Computed values

- Ba5Rh2O9 (P321): r²SCAN phonon free energy Fph(50 K) 47 meV atom⁻¹, phonon free energy Fph(100 K) 44 meV atom⁻¹, phonon free energy Fph(200 K) 29 meV atom⁻¹, phonon free energy Fph(298 K) 5 meV atom⁻¹, phonon free energy Fph(600 K) -108 meV atom⁻¹, phonon free energy Fph(1000 K) -315 meV atom⁻¹
- a-Si27Al5Zr3.5Y3.1O38.1N23.3: r2SCAN+rVV10 (remark: a learned potential made the glass) average Al Born effective charge Z* 2.86 e, average N Born effective charge Z* -2.32 e, average O Born effective charge Z* -1.98 e, average Si Born effective charge Z* 3.27 e, average Y Born effective charge Z* 3.71 e, average Zr Born effective charge Z* 4.46 e
- Ag2Ba2HfS5 (C2/m, no. 12): GGA-PBEsol (remark: doubtful: the gap is so narrow that the bands may be inverted) electron effective mass m* 0.40 m_e
- wurtz-stannite Ag2CdGeS4: r²SCAN temperature derivative of the conduction band minimum energy at 300 K without thermal expansion -0.12 meV/K, zero-point renormalization of the conduction band minimum at fixed lattice parameters -39 meV, phonon-induced CBM shift at T = 300 K in a fixed cell -60 meV
- CoIn3 (P4_2/mnm, no. 136): r2SCAN + SOC (remark: The undoped crystal's own electrons and holes change the coefficient by 10 μV/K or more up to 10²¹ per cm³ at 300 K, up to 10²¹ at 600 K and up to 10²¹ at 900 K, and the second set's often at heavier doping and lower temperature too. Those values, of which some even have their sign reversed, hang on the overlap, and on giving electrons and holes the same relaxation time) undoped electrical conductivity over relaxation time along the a axis at 300 K 92 ×10¹⁸ per Ω m s, undoped electrical conductivity over relaxation time along the a axis at 600 K 92 ×10¹⁸ per Ω m s, undoped electrical conductivity over relaxation time along the a axis at 900 K 95 ×10¹⁸ per Ω m s, intrinsic σ/τ along c at 300 K 110 ×10¹⁸ per Ω m s, intrinsic σ/τ along c at 600 K 110 ×10¹⁸ per Ω m s, intrinsic σ/τ along c at 900 K 120 ×10¹⁸ per Ω m s
- amorphous Al69Zn18Si13 oxide: r²SCAN (remark: a learned potential made the glass) DC dielectric constant 8.085
- AuGaS2 (I-42d, no. 122): HSE calculated lowest direct band-gap energy E_dir 1.068 eV, direction-averaged hole mass mh (harmonic mean) 0.369 m_e
- LaGaO3(110) [Pnma] grown on WSe2(0001) [P6_3/mmc]: r2SCAN+rVV10 interfacial work of separation 0.36 J/m2, minimum distance across the interface d_min 3.09 Å, interface dipole -0.05 eV